Computed values

Formula, Space group, Theory, Result
spinel CuCr2S4, -, r²SCAN, energy above the hull (EAH) 0.0 meV atom⁻¹; crystal binding energy relative to isolated atoms 4.13 eV/atom; electronic density of states at the Fermi level N(EF) 0.28 per eV per atom; unrenormalized Sommerfeld coefficient γ0 4.69 mJ/(mol K²); ρ_calc 4.13 g/cm^3
orthorhombic SrMg6In6, No. 71, r²SCAN, energy above the hull (EAH) 23 meV atom⁻¹; crystal binding energy relative to isolated atoms 2.26 eV/atom; electronic density of states at the Fermi level N(EF) 0.30 per eV per atom; unrenormalized Sommerfeld coefficient γ0 9.2 mJ/(mol K²); ρ_calc 4.80 g/cm^3
tetragonal Mg4NiPt15, No. 123, r²SCAN, energy above the hull (EAH) 4 meV atom⁻¹; crystal binding energy relative to isolated atoms 5.35 eV/atom; electronic density of states at the Fermi level N(EF) 0.90 per eV per atom; unrenormalized Sommerfeld coefficient γ0 42.4 mJ/(mol K²); ρ_calc 17.09 g/cm^3; formation enthalpy with spin-orbit coupling -0.493 eV/atom
cubic Zr3Ta3N, No. 227, r²SCAN, energy above the hull (EAH) 85 meV atom⁻¹; crystal binding energy relative to isolated atoms 7.04 eV/atom; electronic density of states at the Fermi level N(EF) 0.96 per eV per atom; unrenormalized Sommerfeld coefficient γ0 15.82 mJ/(mol K²); ρ_calc 10.97 g/cm^3; formation enthalpy with spin-orbit coupling -0.514 eV/atom
hexagonal Mn3Ru3ZnP4, No. 187, r²SCAN, energy above the hull (EAH) 67 meV atom⁻¹; crystal binding energy relative to isolated atoms 4.51 eV/atom; electronic density of states at the Fermi level N(EF) 0.54 per eV per atom; unrenormalized Sommerfeld coefficient γ0 14.0 mJ/(mol K²); ρ_calc 7.45 g/cm^3
orthorhombic Ta6CrMn5, No. 65, r²SCAN, energy above the hull (EAH) 18 meV atom⁻¹; crystal binding energy relative to isolated atoms 5.71 eV/atom; electronic density of states at the Fermi level N(EF) 0.48 per eV per atom; unrenormalized Sommerfeld coefficient γ0 13.6 mJ/(mol K²); ρ_calc 13.77 g/cm^3; formation enthalpy with spin-orbit coupling -0.103 eV/atom
monoclinic Hf2Co4Ga3, No. 12, r²SCAN, energy above the hull (EAH) 68 meV atom⁻¹; crystal binding energy relative to isolated atoms 4.82 eV/atom; electronic density of states at the Fermi level N(EF) 0.32 per eV per atom; unrenormalized Sommerfeld coefficient γ0 6.75 mJ/(mol K²); ρ_calc 10.56 g/cm^3; formation enthalpy with spin-orbit coupling -0.365 eV/atom
orthorhombic BaAg3Ga, No. 42, r²SCAN, energy above the hull (EAH) 30 meV atom⁻¹; crystal binding energy relative to isolated atoms 2.94 eV/atom; electronic density of states at the Fermi level N(EF) 0.45 per eV per atom; unrenormalized Sommerfeld coefficient γ0 5.25 mJ/(mol K²); ρ_calc 7.31 g/cm^3
Zr3Rh2Si3, Cmcm, r²SCAN, energy above the hull (EAH) 16 meV atom⁻¹; crystal binding energy relative to isolated atoms 6.34 eV/atom; electronic density of states at the Fermi level N(EF) 0.65 per eV per atom; unrenormalized Sommerfeld coefficient γ0 12.16 mJ/(mol K²); ρ_calc 7.06 g/cm^3
tetragonal Sr5Cu2Zn, No. 140, r²SCAN, energy above the hull (EAH) 39 meV atom⁻¹; crystal binding energy relative to isolated atoms 2.33 eV/atom; electronic density of states at the Fermi level N(EF) 0.58 per eV per atom; unrenormalized Sommerfeld coefficient γ0 11.04 mJ/(mol K²); ρ_calc 3.85 g/cm^3
monoclinic Y4AlTeSe2, No. 10, r2SCAN+rVV10, energy above the hull (EAH) 78 meV atom⁻¹; crystal binding energy relative to isolated atoms 5.13 eV/atom; electronic density of states at the Fermi level N(EF) 0.38 per eV per atom; unrenormalized Sommerfeld coefficient γ0 7.20 mJ/(mol K²); ρ_calc 5.34 g/cm^3; formation enthalpy with spin-orbit coupling -1.498 eV/atom
Sc2Pt5Zn, Pbam, r²SCAN, energy above the hull (EAH) 0.0 meV atom⁻¹; crystal binding energy relative to isolated atoms 5.87 eV/atom; electronic density of states at the Fermi level N(EF) 0.09 per eV per atom; unrenormalized Sommerfeld coefficient γ0 1.60 mJ/(mol K²); ρ_calc 15.01 g/cm^3; formation enthalpy with spin-orbit coupling -1.099 eV/atom
tetragonal SrIrSi3, No. 107, r²SCAN, energy above the hull (EAH) 0.0 meV atom⁻¹; crystal binding energy relative to isolated atoms 5.23 eV/atom; electronic density of states at the Fermi level N(EF) 0.35 per eV per atom; unrenormalized Sommerfeld coefficient γ0 4.10 mJ/(mol K²); ρ_calc 6.63 g/cm^3; formation enthalpy with spin-orbit coupling -0.640 eV/atom
ScZr2Fe3, P4/mmm, r²SCAN, energy above the hull (EAH) 187 meV atom⁻¹; crystal binding energy relative to isolated atoms 4.88 eV/atom; electronic density of states at the Fermi level N(EF) 1.04 per eV per atom; unrenormalized Sommerfeld coefficient γ0 14.76 mJ/(mol K²); ρ_calc 6.68 g/cm^3
rhombohedral Ni3Pt4, No. 146, r²SCAN, energy above the hull (EAH) 47 meV atom⁻¹; crystal binding energy relative to isolated atoms 5.32 eV/atom; electronic density of states at the Fermi level N(EF) 0.97 per eV per atom; unrenormalized Sommerfeld coefficient γ0 16.10 mJ/(mol K²); ρ_calc 16.7 g/cm^3; formation enthalpy with spin-orbit coupling -0.074 eV/atom
tetragonal SrN2, No. 139, r²SCAN, energy above the hull (EAH) 0.0 meV atom⁻¹; crystal binding energy relative to isolated atoms 4.45 eV/atom; electronic density of states at the Fermi level N(EF) 0.04 per eV per atom; unrenormalized Sommerfeld coefficient γ0 0.27 mJ/(mol K²); ρ_calc 4.15 g/cm^3
tetragonal Mn2AlB2, No. 127, r²SCAN, energy above the hull (EAH) 39 meV atom⁻¹; crystal binding energy relative to isolated atoms 4.85 eV/atom; electronic density of states at the Fermi level N(EF) 0.15 per eV per atom; unrenormalized Sommerfeld coefficient γ0 1.80 mJ/(mol K²); ρ_calc 6.00 g/cm^3
tetragonal Sr2Pd3AlGe4, No. 115, r²SCAN, energy above the hull (EAH) 69 meV atom⁻¹; crystal binding energy relative to isolated atoms 4.16 eV/atom; electronic density of states at the Fermi level N(EF) 0.41 per eV per atom; unrenormalized Sommerfeld coefficient γ0 9.6 mJ/(mol K²); ρ_calc 6.77 g/cm^3
monoclinic Pd2AgSn8, No. 12, r²SCAN, energy above the hull (EAH) 136 meV atom⁻¹; crystal binding energy relative to isolated atoms 3.43 eV/atom; electronic density of states at the Fermi level N(EF) 0.41 per eV per atom; unrenormalized Sommerfeld coefficient γ0 10.8 mJ/(mol K²); ρ_calc 7.86 g/cm^3; formation enthalpy with spin-orbit coupling -0.044 eV/atom
tetragonal YSc2MgN, No. 123, r²SCAN, energy above the hull (EAH) 67 meV atom⁻¹; crystal binding energy relative to isolated atoms 4.59 eV/atom; electronic density of states at the Fermi level N(EF) 0.74 per eV per atom; unrenormalized Sommerfeld coefficient γ0 8.70 mJ/(mol K²); ρ_calc 3.61 g/cm^3
La2ScMg, Imm2, r²SCAN, energy above the hull (EAH) 65 meV atom⁻¹; crystal binding energy relative to isolated atoms 3.40 eV/atom; electronic density of states at the Fermi level N(EF) 1.13 per eV per atom; unrenormalized Sommerfeld coefficient γ0 10.60 mJ/(mol K²); ρ_calc 4.67 g/cm^3
BaZnAsO, P-3m1, r²SCAN, energy above the hull (EAH) 94 meV atom⁻¹; crystal binding energy relative to isolated atoms 3.82 eV/atom; electronic density of states at the Fermi level N(EF) 0.018 per eV per atom; unrenormalized Sommerfeld coefficient γ0 0.16 mJ/(mol K²); ρ_calc 5.59 g/cm^3
ZnIn3, R-3m, r²SCAN, energy above the hull (EAH) 60 meV atom⁻¹; crystal binding energy relative to isolated atoms 2.12 eV/atom; electronic density of states at the Fermi level N(EF) 0.37 per eV per atom; unrenormalized Sommerfeld coefficient γ0 3.48 mJ/(mol K²); ρ_calc 7.14 g/cm^3
hexagonal AmPd2Pt3, No. 191, r²SCAN, energy above the hull (EAH) 0.0 meV atom⁻¹; crystal binding energy relative to isolated atoms 5.16 eV/atom; electronic density of states at the Fermi level N(EF) 1.26 per eV per atom; unrenormalized Sommerfeld coefficient γ0 17.76 mJ/(mol K²); ρ_calc 15.81 g/cm^3; formation enthalpy with spin-orbit coupling -0.579 eV/atom